Computed values

- SrRh6SiAs3 (P-6m2): DFT-r2SCAN reflectivity at 450 nm 54 %, reflectivity at 550 nm 51 %, reflectivity at 633 nm 53 %, reflectivity at 650 nm 54 %
- Y-Mg-Rh compound Y4Mg3Rh2 (P2/m, no. 10): DFT-r2SCAN reflectivity at 450 nm 51 %, reflectivity at 550 nm 57 %, reflectivity at 633 nm 58 %, reflectivity at 650 nm 58 %
- barium magnesium germanide (BaMg5Ge2) (Immm, no. 71): DFT-r2SCAN reflectivity at 450 nm 58 %, reflectivity at 550 nm 55 %, reflectivity at 633 nm 52 %, reflectivity at 650 nm 52 %
- Pd7As2Te (I4/mmm): DFT-r2SCAN reflectivity at 450 nm 42 %, reflectivity at 550 nm 49 %, reflectivity at 633 nm 55 %, reflectivity at 650 nm 56 %